{"formula": "RbNaIn2Te4", "sg": "P4/mcc", "xc": "r2SCAN+rVV10", "K0 [GPa]": 22}
{"formula": "Ca2TmPaO6 (calcium thulium protactinium oxide)", "sg": "R3, no. 146", "xc": "HSE06", "remark": "4f levels left out", "calculated Eg^dir [eV]": 5.47, "calculated band gap including spin-orbit coupling [eV]": 5.10, "calculated minimum vertical band gap in the presence of SOC [eV]": 5.17}
{"formula": "MnTa3(PO4)6", "sg": "P1, no. 1", "xc": "r2SCAN+U", "electron effective mass along [011] [m_e]": 3.1, "electron effective mass at 11° from [01−1] [m_e]": 18, "electron effective mass m* along a direction tilted 11° from the reciprocal axis a* [m_e]": 21}
{"formula": "Sc2HfIn3", "sg": "P4/mmm", "xc": "PET-OMAD-S (machine-learned potential)", "volume [Å^3/atom]": 21.3}
{"formula": "Sc-Pd-Ga compound ScPd2Ga", "sg": "P6_3/mmc, no. 194", "case": "(10-10) slab, slab thickness = 11.1 Å", "xc": "BEEF-vdW", "DOS within ~0.2 eV of EF [states/eV per atom]": 0.682}
{"formula": "VMoSe3Te", "sg": "P3m1, no. 156", "case": "in the unit cell of TaMoSe3Te", "xc": "rVV10", "lowest q = 0 optical phonon frequency ν_opt (minus sign if imaginary) [1/cm]": 19.97}
{"formula": "Ti5TaC6", "sg": "C2/m", "xc": "r2SCAN", "Bader partial charge averaged over Ti sites [e]": 1.79, "Bader partial charge averaged over Ta sites [e]": 2.08, "Bader partial charge averaged over C sites [e]": -1.84}
{"formula": "Ni6InSi (nickel indium silicide)", "sg": "P4/mmm, no. 123", "xc": "r2SCAN", "number of electrons in occupied 3d states per Ni atom": 8.9, "DOS-weighted average of E − EF over occupied Ni 3d states [eV]": -1.94, "number of electrons in occupied 5s states per In atom": 1.3, "DOS-weighted average of E − EF over occupied In 5s states [eV]": -6.67, "number of electrons in occupied 5p states per In atom": 2.4, "DOS-weighted average of E − EF over occupied In 5p states [eV]": -4.10}
{"formula": "1T-hafnium diselenide", "sg": "P-3m1, no. 164", "xc": "r2SCAN+D3(BJ)", "maximum zone-centre phonon frequency ω_max of the modelled cell [1/cm]": 221.6}
{"formula": "Ag2CdSiSeS3", "sg": "Cm, no. 8", "case": "H interstitial", "xc": "the study of a defect (r2SCAN, against HSE06's band edges)", "defect formation enthalpy at mid-gap EF under the growth conditions most favourable to the defect [eV]": 1.43}
{"formula": "Sc2NiP (scandium nickel phosphide)", "sg": "Amm2, no. 38", "xc": "r2SCAN", "imaginary part of the interband dielectric function at 0.5 eV": 26, "imaginary part of the interband dielectric function at 0.75 eV": 20, "imaginary part of the interband dielectric function at 1 eV": 26, "imaginary part of the interband dielectric function at 1.25 eV": 17, "imaginary part of the interband dielectric function at 1.5 eV": 21, "imaginary part of the interband dielectric function at 2 eV": 19}
{"formula": "CaAgScS3 (calcium silver scandium sulfide)", "sg": "P2_1/m, no. 11", "xc": "r2SCAN shifted to the HSE06 gap", "calculated absorption onset relative to the band gap [eV]": 0.96, "threshold energy for direct absorption of 10 per micrometer [eV]": 3.20, "optical absorption coefficient for vertical transitions at a wavelength of 589 nm [per μm]": 0.51, "photovoltaic efficiency limit of a 0.5 μm film from direct optical transitions [%]": 13.1}